{"formula": "Cs4(N3)3Br", "sg": "Im-3", "xc": "PBEsol", "unit cell volume (28 atoms) [Å³]": 656.9, "volume per atom [Å³]": 23.46}
{"formula": "TiNi4PtAl2", "sg": "I4/mmm", "xc": "r2SCAN", "cell volume V [Å³]": 195.2, "number of atoms in the cell": 16}
{"formula": "Zn₂Mn₆CN", "sg": "Fm3̄m", "xc": "mBEEF", "conventional cell volume [Å³]": 505.7, "number of atoms in the cell": 40}
{"formula": "Pt₅ZnP", "sg": "P4/mmm", "xc": "vdW-DF-C09", "volume of the conventional unit cell [Å³]": 104.6, "number of formula units Z": 1}